Computed values

| compound | space group | case | functional | remark | defect formation energy at mid-gap [eV] |
|---|---|---|---|---|---|
| Mg4HgS5 | R3m, rhombohedral | vacancy on the sulfur sublattice, Wyckoff 3a (0, 0, 0.95), at the chemical potential limit that most favors the defect | r2SCAN with HSE06 band edges | further charges may be stable | 0.85 |
| Ba2YTaO6 | Fm-3m, cubic | zirconium dopant on an yttrium site, at the allowed chemical potentials that minimize its formation energy | r2SCAN with HSE06 band edges | The perfect crystal gains by a distortion that a defect or a carrier set off in another calculation, so it is probably unstable at 0 K, and these numbers are for the undistorted form | -1.76 |
| wurtzite InSb | P63mc | Sb vacancy, in the growth that favours it most | r2SCAN+rVV10 with HSE06 band edges | - | 2.16 |
| Mg2HgZnSe4 | I-42m | interstitial H, in the growth that favours it most | r2SCAN+rVV10 with HSE06 band edges | - | 1.31 |
| Hf2N2S | P-3m1, trigonal | nitrogen antisite on the sulfur site, at the allowed chemical potentials that minimize its formation energy | r2SCAN with HSE06 band edges | - | 2.29 |
| rock-salt PbSe | - | nitrogen dopant on a selenium site, at the allowed chemical potentials that minimize its formation energy | r2SCAN+rVV10 with HSE06 band edges | - | 2.96 |
| LiNbO3-type ZnSnO3 | R3c | F on O's site, in the growth that favours it most | r2SCAN with HSE06 band edges | - | -1.05 |
| Bi3InSn2Se8 | C2/m, monoclinic | tin antisite on the bismuth site, Wyckoff 2a (0, 0, 0), at the chemical potential limit that most favors the defect | r2SCAN+rVV10 with HSE06 band edges | further charges may be stable | 0.26 |